DFT results

formula & symmetry & system & method & remark & result \\
\hline
NbNdBa$_2$O$_6$ & Fm$\bar{3}$m & p-type carriers & r2SCAN with spin–orbit coupling & - & Seebeck coefficient at 900 K (doping 1e+18 per cm³) 892 μV/K; Seebeck coefficient at 900 K (doping 1e+19 per cm³) 694 μV/K; Seebeck coefficient at 900 K (doping 1e+20 per cm³) 496 μV/K; Seebeck coefficient at 900 K (doping 1e+21 per cm³) 299 μV/K \\
Zn$_2$HgMg$_2$S$_5$ & I$\bar{4}$m2 & external pressure of 1.5 GPa & r²SCAN & - & lowest optical phonon at the zone centre (negative if imaginary) 28.13 cm⁻¹; mean electronic relative permittivity 5.145; long-wavelength refractive index (mean over directions) 2.268; birefringence (extraordinary less ordinary index) -0.059 \\
Ga$_4$BaO$_7$ & Pmn2$_1$ & native gallium interstitial (Ga$_{i}$) & r2SCAN with HSE06 band edges & further charges may be stable & zero phonon line (electron capture at charge +3) 2.30 eV; relaxation energy (electron capture at charge +3) 1.58 eV; mean phonon energy (electron capture at charge +3) 30 meV; lower bound on the Huang Rhys factor (electron capture at charge +3) 52.2; classical barrier to nonradiative capture (electron capture at charge +3) 0.08 eV; emission peak if radiative (electron capture at charge +3) 0.72 eV \\
Sr2ZnSnN & P21/m & - & r2SCAN+rVV10 & - & electrons per atom (filled shells, Zn 3d) 9.9; band centre from the Fermi level (filled shells, Zn 3d) -6.94 eV; electrons per atom (filled shells, Sn 5s) 1.7; band centre from the Fermi level (filled shells, Sn 5s) -6.61 eV; electrons per atom (filled shells, Sn 5p) 3.8; band centre from the Fermi level (filled shells, Sn 5p) -1.13 eV \\
TaO$_2$ & I4$_1$/a & electron carriers & r2SCAN with spin–orbit coupling & The undoped crystal's own electrons and holes change the coefficient by 10 μV/K or more up to 10¹⁹ per cm³ at 600 K and up to 10²⁰ at 900 K, and the second set's often at heavier doping and lower temperature too. Those values hang on the gap, and on giving electrons and holes the same relaxation time. r2SCAN usually makes a gap too narrow. HSE06 gives these bands a gap of 1.07 eV & highest power factor over relaxation time (with a coefficient of at least 100 microvolt per K, 300 K) 8.6 ×10¹⁰ W/(m K² s) \\
CoMn & Pmma & (001) biaxial strain, ε = +1% & MEAM (force field) & - & lowest optical phonon at the zone centre (negative if imaginary) 121.4 cm⁻¹ \\
Ni$_7$Sc$_3$B$_2$ & P6$_3$/mmc & - & r²SCAN & - & resistivity times mean free path along worst axis 20.6 ×10⁻¹⁶ Ω m² \\
Ta$_2$MgN$_4$ & Cmcm & - & HSE & - & calculated band gap 1.3 eV \\
FeVO4·H2O & P-1 & (001) surface, ending in O over O and FeH2, from the bulk band edges & HSE & - & surface ionization energy 8.3 eV \\
Rh$_3$RbCs$_2$F$_{12}$ & R$\bar{3}$m & - & r²SCAN & - & mean Bader charge (Cs) 0.95 e; mean Bader charge (Rb) 0.91 e; mean Bader charge (Rh) 1.69 e; mean Bader charge (F) -0.66 e \\
Sn$_2$ZnNa$_6$ & C2/m & - & r²SCAN & - & field gradient Vzz (Zn) -11.4 ×10²¹ V/m²; field gradient's asymmetry (Zn) 0.06; quadrupole coupling size (Zn) 33.5 MHz; highest NQR line (Zn) 10.0 MHz; field gradient Vzz (Sn) -3.23 ×10²¹ V/m²; field gradient's asymmetry (Sn) 0.25 \\
BiOCl(001) [P4/nmm]/KLuS$_2$(0001) [R$\bar{3}$m] & - & - & r2SCAN+rVV10 & - & work of separation 0.352 J/m²; shortest distance across 3.19 Å; interface dipole 2.96 eV \\
In2S3 & Cc & - & r²SCAN & - & Frohlich coupling (hole) 1.8; Frohlich coupling (electron) 0.84 \\
Ti5TaC6 & C2/m & (10-1) surface, ending in Ti5TaC6 over Ti5TaC6 & r²SCAN & - & outer atoms move out from slab middle (C) 0.02 Å; outer atoms move out from slab middle (Ti) -0.09 Å; outer atoms move out from slab middle (Ta) -0.11 Å \\
Cu2CdGeSe2S2 & C2 & at 300 K & r²SCAN & - & lattice thermal conductivity (a) 3.6 W/(m K); lattice thermal conductivity (b) 3.6 W/(m K); lattice thermal conductivity (c) 3.9 W/(m K) \\
V$_8$O$_{15}$ & P$\bar{1}$ & - & r²SCAN & - & net moment 0.4 μB/atom \\
Ti$_3$CdO$_7$ & Cc & - & HSE & - & electronic permittivity 5.23; lowest optical vibration at Γ 72 cm⁻¹; highest vibration at Γ, with the longitudinal shift 899 cm⁻¹ \\
SnAg$_2$MgSe$_4$ & I$\bar{4}$2m & biaxially strained by +1% in the (100) plane, cell otherwise fixed & GGA-PBEsol & - & energy relative to the unstrained cell 1.762 meV/atom; mean in-plane stress, positive in tension 1.034 GPa \\
SnRuCoMg & F$\bar{4}$3m & - & r²SCAN & - & shear modulus 83.3 GPa; Young's modulus 207 GPa; Poisson ratio 0.25; density 8.36 g/cm³; hydrostatic bulk modulus 136 GPa; universal anisotropy index 0.34 \\
manganotantalite (Ta$_2$MnO$_6$) & - & T = 300 K & r2SCAN+U & - & median free path (heat carriers) 38 nm; median speed (heat carriers) 2.5 km/s; median lifetime (heat carriers) 13 ps \\
Ag$_2$Cs$_2$SeTe & P$\bar{6}$m2 & - & SCAN+rVV10 & - & volume 34 Å³/atom \\
SrLaAuSe3 & P21/m & - & r2SCAN+rVV10 & - & hole mass (along b) 0.19 m_e; hole mass (along a) 1.3 m_e; hole mass (normal to the ab plane) 7.8 m_e \\
Pd$_3$YbB & Pm$\bar{3}$m & - & r²SCAN & - & states at the Fermi level 1.55 per eV per atom \\
Ba$_2$BN$_2$F & Pnma & p-type carriers & HSE06 with spin–orbit coupling & - & highest power factor over relaxation time (300 K) 9.0 ×10¹⁰ W/(m K² s); highest power factor over relaxation time (600 K) 20 ×10¹⁰ W/(m K² s) \\